Compound & Space group & Method & Electronic DOS at the Fermi energy [per eV per atom] \\
\hline
NiRh2Te4 & C2/m & r2SCAN & 0.31 \\